First-principles data

[r2SCAN meta-GGA] tetragonal YCr4C4(100) (I4/m) (remark: on (100), N next to Cr and Y, H to C): r2SCAN dissociative adsorption energy of NH3 (adjacent fragments) = -2.07 eV